compound	space group	method	result
hexagonal Mg14CuSn	P-6m2, #187	r2SCAN	ρλ product along the least favorable axis 15.3 ×10⁻¹⁶ Ω m²
monoclinic Y6Te2Se	C2/m, #12	r2SCAN+rVV10	ρλ product along the least favorable axis 69.3 ×10⁻¹⁶ Ω m²
rhombohedral ScTaMn4	R3m, #160	r2SCAN	ρλ product along the least favorable axis 21.0 ×10⁻¹⁶ Ω m²; current spin polarisation P 60 %
tetragonal Sc2AgAl8	P4/mmm, #123	r2SCAN	ρλ product along the least favorable axis 25.6 ×10⁻¹⁶ Ω m²
triclinic Rh2IrZn9	P-1, #2	r2SCAN	ρλ product along the least favorable axis 18.3 ×10⁻¹⁶ Ω m²
monoclinic ScPd4In	C2/m, #12	r2SCAN	ρλ product along the least favorable axis 18.1 ×10⁻¹⁶ Ω m²
SrCaY2	P4mm	r2SCAN	ρλ product along the least favorable axis 137 ×10⁻¹⁶ Ω m²; current spin polarisation P -35 %
Sc6InS4	Cmcm	r2SCAN	ρλ product along the least favorable axis 52.6 ×10⁻¹⁶ Ω m²
monoclinic Sr8Ag2P	C2/m, #12	r2SCAN+rVV10	ρλ product along the least favorable axis 86.7 ×10⁻¹⁶ Ω m²; current spin polarisation P -26 %
tetragonal MoFePt2	I4/mmm, #139	r2SCAN	ρλ product along the least favorable axis 14.5 ×10⁻¹⁶ Ω m²; current spin polarisation P -28 %
monoclinic CuZn11Ga17	Cm, #8	r2SCAN	ρλ product along the least favorable axis 20.6 ×10⁻¹⁶ Ω m²
TaWTe4	Cm	r2SCAN+rVV10	ρλ product along the least favorable axis 94.9 ×10⁻¹⁶ Ω m²
orthorhombic Zr6CoPt2	Amm2, #38	r2SCAN	ρλ product along the least favorable axis 33.1 ×10⁻¹⁶ Ω m²
hexagonal La6NiAl2	P-62m, #189	r2SCAN	ρλ product along the least favorable axis 37.9 ×10⁻¹⁶ Ω m²
tetragonal Co2Si3	P-4c2, #116	r2SCAN	ρλ product along the least favorable axis 24.2 ×10⁻¹⁶ Ω m²; current spin polarisation P 52 %
hexagonal Ca2RhAl3	P63/mmc, #194	r2SCAN	ρλ product along the least favorable axis 24.7 ×10⁻¹⁶ Ω m²
tetragonal Ti2Ni2Ir2ZnAl	P-4m2, #115	r2SCAN	ρλ product along the least favorable axis 64.2 ×10⁻¹⁶ Ω m²
tetragonal V5TcSi2	P-4m2, #115	r2SCAN	ρλ product along the least favorable axis 37.3 ×10⁻¹⁶ Ω m²
tetragonal Sr5AgIn4	P4/mmm, #123	r2SCAN	ρλ product along the least favorable axis 21.3 ×10⁻¹⁶ Ω m²
monoclinic La3RuRh	P21/c, #14	r2SCAN	ρλ product along the least favorable axis 67.0 ×10⁻¹⁶ Ω m²
rhombohedral Sc8Ge3Te4Se	R-3m, #166	r2SCAN	ρλ product along the least favorable axis 32.7 ×10⁻¹⁶ Ω m²
La4CoInTe	Cmcm	r2SCAN	ρλ product along the least favorable axis 44.1 ×10⁻¹⁶ Ω m²
VNiPt2	Pmmn	r2SCAN	ρλ product along the least favorable axis 24.1 ×10⁻¹⁶ Ω m²
rhombohedral Sc3MgAu4	R-3m, #166	r2SCAN	ρλ product along the least favorable axis 18.6 ×10⁻¹⁶ Ω m²
NiRhPdPt	I-4m2	r2SCAN	ρλ product along the least favorable axis 11.8 ×10⁻¹⁶ Ω m²; current spin polarisation P -12 %
tetragonal Ni3RhAl4	P4/mmm, #123	r2SCAN	ρλ product along the least favorable axis 15.1 ×10⁻¹⁶ Ω m²
tetragonal Ba2CaAg3Sn4	P-4m2, #115	r2SCAN	ρλ product along the least favorable axis 56.9 ×10⁻¹⁶ Ω m²
tetragonal Ca2Cu3AgAs4	P-4m2, #115	r2SCAN	ρλ product along the least favorable axis 57.7 ×10⁻¹⁶ Ω m²
orthorhombic AgNiSnS4	Imma, #74	r2SCAN	ρλ product along the least favorable axis 79.6 ×10⁻¹⁶ Ω m²; current spin polarisation P 100 %
monoclinic Sc3Co2Ga7	P2/m, #10	r2SCAN	ρλ product along the least favorable axis 71.3 ×10⁻¹⁶ Ω m²
tetragonal La3IrS2	I4/mmm, #139	r2SCAN+rVV10	ρλ product along the least favorable axis 30.4 ×10⁻¹⁶ Ω m²
Pt2Ag5Au4	P2/m	r2SCAN	ρλ product along the least favorable axis 27.5 ×10⁻¹⁶ Ω m²